DFT results

With HSE06+D3, we obtain for a 2D form of B$_{2}$C$_{8}$HgN$_{8}$ (P-3m1) (1 monolayer) a cleaving energy of 0.31 J/m^2.

Calculations on a 2D form of CaHI (P4/nmm) (2L) with r2SCAN+D3(BJ) yield a cleaving energy of 0.25 J/m^2.

Calculations on a 2D form of S$_{10}$Ti$_{2}$Zr$_{3}$ (C2/m) (1 monolayer) with r2SCAN+D3(BJ) yield a cleaving energy of 0.36 J/m^2.

With DFT (LDA), we obtain for a 2D form of NbSeTe (R3m) (3L) a cleaving energy of 0.36 J/m^2.

Calculations on a 2D form of ScSe$_{2}$ (P-1) (2L) with PET-OMAD-S+D3(BJ) (machine-learned potential) yield a cleaving energy of 0.71 J/m^2.

With rVV10, we obtain for a 2D form of Cl$_{3}$Co (C2/m) (1 monolayer) a cleaving energy of 0.29 J/m^2.

With HSE06+D3, we obtain for a sheet of RhClI2 (C2/m) (2 layers) a cleaving energy of 0.16 J/m^2.

Calculations on a freestanding sheet of ReMo3WS10 (Cm, #8) (1 ML) with r2SCAN+D3(BJ) yield a cleaving energy of 0.45 J/m^2.

Calculations on a sheet of Zr3VS8 (R-3m) (2 layers) with r2SCAN+rVV10 yield a cleaving energy of 0.29 J/m^2.

With rVV10, we obtain for a sheet of HfPt3Se8 (C2/m) (2 layers) a cleaving energy of 0.38 J/m^2.

Calculations on a 2D form of HfPtS$_{3}$Se (Pm) (2L) with rVV10 yield a cleaving energy of 0.43 J/m^2.

With PET-OMAD-S+D3(BJ) (machine-learned potential), we obtain for a 2D form of Hf$_{3}$PtSe$_{8}$ (C2/m) (1 monolayer) a cleaving energy of 0.69 J/m^2.